DFT results

crystal & space group & method & remark & result & experimental value \\
\hline
HfTi$_3$CN$_3$ & Pm$\bar{3}$m & r²SCAN, from the optical spectrum & - & free-carrier plasma frequency ω$_p$ 6.46 eV & - \\
SmZn & Pm$\bar{3}$m & r2SCAN & 4f moments left out & net spin moment 0.00 μB per atom & saturation moment per atom = 0.0275 μB (spontaneous magnetization, magnetic measurements) \\